Simulation summary

| crystal | symmetry | method | lowest direct quasiparticle bandgap at the evGW₀ level [eV] |
|---|---|---|---|
| antifluorite rubidium sulphide | Fm-3m | evGW0 from r2SCAN | 4.54 |